First-principles data

Q: What does HSE give for Pd2AlSn in P2_1/c?
A: The unit cell volume (Z = 4) is 276.3 Å³.

Q: What does MACE-MPA-0 (machine-learned potential) give for Rb2SrSe2O8 in R-3m?
A: The unit cell volume (hexagonal axes, 39 atoms) is 673.4 Å³.

Task: estimate the GGA-PBEsol result for SrAl2ZrO6 in R32.
Answer: unit cell volume (hexagonal axes, 30 atoms) 303.7 Å³

Q: What does r²SCAN give for rhombohedral Ca3SiO5 in R3m?
A: The unit cell volume (hexagonal axes, Z = 9) is 1103 Å³ and the volume per atom is 13.62 Å³.

Task: estimate the GGA-PBEsol result for CrSi2-type TaGe2.
Answer: unit cell volume 142.3 Å³, number of atoms in the cell 9 and volume per atom 15.81 Å³

Task: estimate the HSE result for Mg2HgZn5Se8 in P3m1.
Answer: unit cell volume 395.1 Å³ and number of atoms in the cell 16

Q: What does HSE give for Cs2PdBr4 in I4/mmm?
A: The unit cell volume (Z = 2) is 620.8 Å³.

Task: estimate the r²SCAN result for GaV4S8 in F-43m.
Answer: unit cell volume (Z = 4) 913.6 Å³ and volume per atom 17.57 Å³

Q: What does GFN1-xTB (tight binding) give for InP?
A: The unit cell volume (8 atoms) is 213.3 Å³.

Task: estimate the GGA-PBEsol result for Rb4MgP2 in R-3m.
Answer: unit cell volume (hexagonal axes, Z = 3) 833.8 Å³ and volume per atom 39.71 Å³

Task: estimate the PET-OMat-S (machine-learned potential) result for GaB in R3m (remark: doubtful: it relaxed to a cell whose proportions differ from the given one's by over 8%).
Answer: unit cell volume (hexagonal axes) 154.7 Å³, number of atoms in the cell 12 and volume per atom 12.89 Å³

Q: What does GGA-PBEsol give for NbS in I4_1md?
A: The unit cell volume (Z = 4) is 121.2 Å³.

Task: estimate the r²SCAN result for TiAg2Al in P4/mmm.
Answer: unit cell volume 66.47 Å³, number of formula units Z 1 and volume per atom 16.62 Å³

Task: estimate the r2SCAN+rVV10 result for InZr3N5 in Cmcm.
Answer: unit cell volume 443.2 Å³ and number of formula units Z 4

Task: estimate the HSE result for K2CdZnP2 in P-6m2.
Answer: unit cell volume 159.8 Å³ and number of formula units Z 1

Task: estimate the PET-OMat-S (machine-learned potential) result for CuSn4 in P3121.
Answer: unit cell volume 376.2 Å³, number of formula units Z 3 and volume per atom 25.08 Å³

Task: estimate the r2SCAN+rVV10 result for ZrAsP in Pnma.
Answer: unit cell volume (Z = 4) 216.0 Å³

Q: What does r2SCAN+U give for SrCdMnF6 in P4_2nm?
A: The unit cell volume (Z = 2) is 284.0 Å³ and the volume per atom is 15.78 Å³.

Task: estimate the r²SCAN result for cubic AgNbO3.
Answer: unit cell volume 62.20 Å³, number of atoms in the cell 5 and volume per atom 12.44 Å³

Task: estimate the PET-OMAD-S (machine-learned potential) result for YSc2InN4 in I4/mmm.
Answer: unit cell volume 197.7 Å³ and number of atoms in the cell 16

Task: estimate the r²SCAN result for NiIn2AlO6 in R3.
Answer: unit cell volume (hexagonal axes, Z = 3) 313.1 Å³ and volume per atom 10.44 Å³

Q: What does r²SCAN give for SrPbSi in Pnma?
A: The unit cell volume (Z = 4) is 346.3 Å³.

Task: estimate the PET-MAD-S 1.6 (machine-learned potential) result for Ag2GaAlS4 in Aem2.
Answer: unit cell volume (32 atoms) 691.8 Å³

Task: estimate the r2SCAN-L result for Hf2NbCN2 in I4/mmm.
Answer: unit cell volume 138.6 Å³, number of atoms in the cell 12 and volume per atom 11.55 Å³

Q: What does r²SCAN give for AgFeSb in P4/nmm?
A: The unit cell volume (6 atoms) is 112.0 Å³.

Task: estimate the GGA-PBE result for InB2P3 in R3.
Answer: unit cell volume (hexagonal axes) 583.1 Å³ and number of atoms in the cell 36

Task: estimate the MACE-MPA-0 (machine-learned potential) result for NbV5In2 in I4/mmm.
Answer: unit cell volume (16 atoms) 257.5 Å³

Task: estimate the GGA-PBEsol result for tetragonal LaVO4.
Answer: unit cell volume 358.3 Å³ and number of formula units Z 4

Q: What does r2SCAN+rVV10 give for HI2O5F in P1?
A: The unit cell volume (Z = 1) is 122.2 Å³.

Q: What does GGA-PBEsol give for delta-TaN in Fm-3m?
A: The unit cell volume is 83.67 Å³ and the number of formula units Z is 4.

Task: estimate the r²SCAN result for PdAu3Al in C2/m.
Answer: unit cell volume (20 atoms) 328.0 Å³ and volume per atom 16.40 Å³

Task: estimate the r2SCAN+rVV10 result for Cs2NaAcCl6 in P2_1/c.
Answer: unit cell volume (20 atoms) 671.2 Å³